Computed values

Calculations on SnSi5Ge6 [P-4m2] with PBE yield a unit cell volume (12 atoms) of 277.0 Å³.
With r²SCAN, we obtain for Pd3Se8 [P21] a unit cell volume (Z = 2) of 571.1 Å³.
Calculations on Zr3FeRh2 [P4/mmm] with TM yield a unit cell volume of 101.9 Å³ and a number of formula units Z of 1.
Calculations on BaCa7 [Immm] with r²SCAN yield a unit cell volume (16 atoms) of 743.7 Å³.
Calculations on CuIn3As2Se2 [#115] with r²SCAN yield a unit cell volume of 212.2 Å³, a number of formula units Z of 1 and a volume per atom of 26.53 Å³.
With r²SCAN+D3(BJ), we obtain for ordered AlP0.25As0.75 [#25] a unit cell volume of 175.6 Å³ and a number of atoms in the cell of 8.
Calculations on W2MoReSe8 [#44] with GFN1-xTB (tight binding) (remark: doubtful: it relaxed to a cell whose proportions differ from the given one's by over 8%) yield a unit cell volume of 456.7 Å³ and a number of atoms in the cell of 24.
With PBE, we obtain for HgMgSeTe [#25] a unit cell volume of 128.0 Å³ and a number of formula units Z of 1.
Calculations on P12O25 [#31] with r²SCAN+rVV10 yield a unit cell volume (Z = 2) of 878.4 Å³.
Calculations on LaBiMgGeO6 [#146] with r²SCAN+U yield a unit cell volume (hexagonal axes, 30 atoms) of 354.3 Å³.
With r²SCAN, we obtain for TlIn8Pb2 [#12] a unit cell volume (22 atoms) of 609.2 Å³.
With r²SCAN, we obtain for Hf2Co3Zn2 [#12] a unit cell volume of 202.0 Å³ and a number of atoms in the cell of 14.
With PBE+D3(BJ), we obtain for LaCu2 [#191] a unit cell volume of 59.89 Å³, a number of formula units Z of 1 and a volume per atom of 19.96 Å³.
Calculations on Ba3Zn2Sn2Pb2 [#8] with PBEsol yield a unit cell volume of 583.4 Å³ and a number of formula units Z of 2.
With PBE, we obtain for defect chalcopyrite mercury gallium sulfide [#82] a unit cell volume of 331.7 Å³ and a number of formula units Z of 2.
With Stillinger-Weber (force field), we obtain for Hg3Se2Te [#44] a unit cell volume (12 atoms) of 358.7 Å³ and a volume per atom of 29.89 Å³.
Calculations on CaLa3Rh2Si2 [#1] with PBEsol yield a unit cell volume of 382.2 Å³, a number of atoms in the cell of 16 and a volume per atom of 23.89 Å³.
With r²SCAN, we obtain for W2PdB2 [Immm] a unit cell volume (10 atoms) of 113.1 Å³.
Calculations on MgGaAlSe2STe [#1] with HSE06 yield a unit cell volume (Z = 1) of 184.5 Å³.
Calculations on Cr2Ru3Rh3Hg4 [#47] with PBEsol yield a unit cell volume (12 atoms) of 183.0 Å³.
With r²SCAN+U, we obtain for Cs2TlMnCl6 [#166] a unit cell volume (hexagonal axes) of 1821 Å³ and a number of atoms in the cell of 60.
With r²SCAN, we obtain for MnHfN2 [I41/amd] a unit cell volume of 180.2 Å³ and a number of atoms in the cell of 16.
Calculations on zirconium(IV) selenide [#61] with r²SCAN yield a unit cell volume of 557.0 Å³, a number of formula units Z of 8 and a volume per atom of 23.21 Å³.
Calculations on Tl2PbNb2O7 [#12] with r²SCAN+rVV10 yield a unit cell volume (24 atoms) of 359.5 Å³.
With r²SCAN+rVV10, we obtain for digallium trisulfide [#36] a unit cell volume (Z = 4) of 424.2 Å³ and a volume per atom of 21.21 Å³.
Calculations on AlIn2GaN2As2 [#3] with PBE yield a unit cell volume (8 atoms) of 153.0 Å³.
Calculations on elemental selenium [#55] with r²SCAN+rVV10 yield a unit cell volume of 100.0 Å³ and a number of atoms in the cell of 4.
With r²SCAN+rVV10, we obtain for C3H6CrN2O6 [P21/m] a unit cell volume of 358.1 Å³, a number of atoms in the cell of 36 and a volume per atom of 9.946 Å³.
Calculations on Sr2WMoO6 [Fm-3m] with PET-OMat-S (machine-learned potential) yield a unit cell volume (40 atoms) of 553.0 Å³.
Calculations on LiMn3Pt [#19] with r²SCAN yield a unit cell volume (20 atoms) of 292.4 Å³.
With r²SCAN, we obtain for CuGa3O5 [#164] a unit cell volume (Z = 8) of 764.6 Å³ and a volume per atom of 10.62 Å³.
With r²SCAN, we obtain for La2HfZrO7 [#8] a unit cell volume of 399.2 Å³, a number of atoms in the cell of 22 and a volume per atom of 18.14 Å³.